Y3Mg3CuZnGa (P-6) by r2SCAN meta-GGA → ε2 at 3 eV excluding the intraband (Drude) term 8.1, ε2 at 5 eV excluding the intraband (Drude) term 6.9
YMn₂Ga₂C (No. 123) by r2SCAN meta-GGA → ε2 at 0.5 eV excluding the intraband (Drude) term 43, ε2 at 0.75 eV excluding the intraband (Drude) term 30, ε2 at 1 eV excluding the intraband (Drude) term 29, ε2 at 1.25 eV excluding the intraband (Drude) term 24, ε2 at 1.5 eV excluding the intraband (Drude) term 23, ε2 at 2 eV excluding the intraband (Drude) term 23
Ti₃Pd₂Zn (No. 99) by r2SCAN meta-GGA → ε2 at 3 eV excluding the intraband (Drude) term 11, ε2 at 5 eV excluding the intraband (Drude) term 10
Mg3Rh4Ge (P4/mmm) by r2SCAN meta-GGA → ε2 at 3 eV excluding the intraband (Drude) term 10, ε2 at 5 eV excluding the intraband (Drude) term 7.2
La₃Ni₂Pd₂Si₄ (No. 71) by r2SCAN meta-GGA → ε2 at 3 eV excluding the intraband (Drude) term 11, ε2 at 5 eV excluding the intraband (Drude) term 8.1
La₄PtPSe₂ (No. 10) by r²SCAN+rVV10 → ε2 at 3 eV excluding the intraband (Drude) term 4.8, ε2 at 5 eV excluding the intraband (Drude) term 6.8
Ru₄Ga₃Al (No. 47) by r2SCAN meta-GGA → ε2 at 0.5 eV excluding the intraband (Drude) term 42, ε2 at 0.75 eV excluding the intraband (Drude) term 12, ε2 at 1 eV excluding the intraband (Drude) term 5.4, ε2 at 1.25 eV excluding the intraband (Drude) term 2.9, ε2 at 1.5 eV excluding the intraband (Drude) term 1.8, ε2 at 2 eV excluding the intraband (Drude) term 3.4
Sc₃Ga₂Al₄ (No. 12) by r2SCAN meta-GGA → ε2 at 0.5 eV excluding the intraband (Drude) term 29, ε2 at 0.75 eV excluding the intraband (Drude) term 27, ε2 at 1 eV excluding the intraband (Drude) term 29, ε2 at 1.25 eV excluding the intraband (Drude) term 29, ε2 at 1.5 eV excluding the intraband (Drude) term 28, ε2 at 2 eV excluding the intraband (Drude) term 20
Zr4GaC2Sb (P-6m2) by r2SCAN meta-GGA → ε2 at 0.5 eV excluding the intraband (Drude) term 67, ε2 at 0.75 eV excluding the intraband (Drude) term 47, ε2 at 1 eV excluding the intraband (Drude) term 37, ε2 at 1.25 eV excluding the intraband (Drude) term 26, ε2 at 1.5 eV excluding the intraband (Drude) term 21, ε2 at 2 eV excluding the intraband (Drude) term 15
SrPd₂Si₂ (No. 70) by r2SCAN meta-GGA → ε2 at 0.5 eV excluding the intraband (Drude) term 87, ε2 at 0.75 eV excluding the intraband (Drude) term 48, ε2 at 1 eV excluding the intraband (Drude) term 29, ε2 at 1.25 eV excluding the intraband (Drude) term 21, ε2 at 1.5 eV excluding the intraband (Drude) term 15, ε2 at 2 eV excluding the intraband (Drude) term 7.6
Nb₃B₄ (No. 71) by r2SCAN meta-GGA → ε2 at 0.5 eV excluding the intraband (Drude) term 56, ε2 at 0.75 eV excluding the intraband (Drude) term 43, ε2 at 1 eV excluding the intraband (Drude) term 29, ε2 at 1.25 eV excluding the intraband (Drude) term 25, ε2 at 1.5 eV excluding the intraband (Drude) term 22, ε2 at 2 eV excluding the intraband (Drude) term 18
Mg₃Ni₂Ge₃ (No. 63) by r2SCAN meta-GGA → ε2 at 3 eV excluding the intraband (Drude) term 17, ε2 at 5 eV excluding the intraband (Drude) term 8.1
La10Ge4N3 (I4/mmm) by r2SCAN meta-GGA → ε2 at 0.5 eV excluding the intraband (Drude) term 41, ε2 at 0.75 eV excluding the intraband (Drude) term 30, ε2 at 1 eV excluding the intraband (Drude) term 13, ε2 at 1.25 eV excluding the intraband (Drude) term 8.4, ε2 at 1.5 eV excluding the intraband (Drude) term 12, ε2 at 2 eV excluding the intraband (Drude) term 14
Y₂MgIn₂ (No. 127) by r2SCAN meta-GGA → ε2 at 3 eV excluding the intraband (Drude) term 9.9, ε2 at 5 eV excluding the intraband (Drude) term 7.5
Zr₅As₃S (No. 193) by r2SCAN meta-GGA → ε2 at 3 eV excluding the intraband (Drude) term 9.6, ε2 at 5 eV excluding the intraband (Drude) term 12
Ca2Rh4InSn3 (P-4m2) by r2SCAN meta-GGA → ε2 at 0.5 eV excluding the intraband (Drude) term 90, ε2 at 0.75 eV excluding the intraband (Drude) term 54, ε2 at 1 eV excluding the intraband (Drude) term 34, ε2 at 1.25 eV excluding the intraband (Drude) term 26, ε2 at 1.5 eV excluding the intraband (Drude) term 21, ε2 at 2 eV excluding the intraband (Drude) term 13
Ca₂AlGe₂ (No. 127) by r2SCAN meta-GGA → ε2 at 0.5 eV excluding the intraband (Drude) term 23, ε2 at 0.75 eV excluding the intraband (Drude) term 12, ε2 at 1 eV excluding the intraband (Drude) term 21, ε2 at 1.25 eV excluding the intraband (Drude) term 28, ε2 at 1.5 eV excluding the intraband (Drude) term 17, ε2 at 2 eV excluding the intraband (Drude) term 21
ZrTa₂B₄ (No. 71) by r2SCAN meta-GGA → ε2 at 0.5 eV excluding the intraband (Drude) term 51, ε2 at 0.75 eV excluding the intraband (Drude) term 39, ε2 at 1 eV excluding the intraband (Drude) term 37, ε2 at 1.25 eV excluding the intraband (Drude) term 34, ε2 at 1.5 eV excluding the intraband (Drude) term 26, ε2 at 2 eV excluding the intraband (Drude) term 21
Ca₂FePdN (No. 123) by r2SCAN meta-GGA → ε2 at 3 eV excluding the intraband (Drude) term 8.6, ε2 at 5 eV excluding the intraband (Drude) term 3.1
BaCa₂Ga₄ (No. 71) by r2SCAN meta-GGA → ε2 at 3 eV excluding the intraband (Drude) term 9.4, ε2 at 5 eV excluding the intraband (Drude) term 6.8
Y₃Mg₂Au₃Cd (No. 38) by r2SCAN meta-GGA → ε2 at 0.5 eV excluding the intraband (Drude) term 72, ε2 at 0.75 eV excluding the intraband (Drude) term 47, ε2 at 1 eV excluding the intraband (Drude) term 29, ε2 at 1.25 eV excluding the intraband (Drude) term 22, ε2 at 1.5 eV excluding the intraband (Drude) term 18, ε2 at 2 eV excluding the intraband (Drude) term 20
V₃Fe₄Ga (No. 166) by r2SCAN meta-GGA → ε2 at 3 eV excluding the intraband (Drude) term 22, ε2 at 5 eV excluding the intraband (Drude) term 8.8
U2N3 (P-3m1) by r2SCAN meta-GGA → ε2 at 0.5 eV excluding the intraband (Drude) term 35, ε2 at 0.75 eV excluding the intraband (Drude) term 22, ε2 at 1 eV excluding the intraband (Drude) term 12, ε2 at 1.25 eV excluding the intraband (Drude) term 9.3, ε2 at 1.5 eV excluding the intraband (Drude) term 7.9, ε2 at 2 eV excluding the intraband (Drude) term 3.9
Pd₃AgAu₁₂ (No. 123) by r2SCAN meta-GGA → ε2 at 0.5 eV excluding the intraband (Drude) term 23, ε2 at 0.75 eV excluding the intraband (Drude) term 13, ε2 at 1 eV excluding the intraband (Drude) term 12, ε2 at 1.25 eV excluding the intraband (Drude) term 15, ε2 at 1.5 eV excluding the intraband (Drude) term 14, ε2 at 2 eV excluding the intraband (Drude) term 12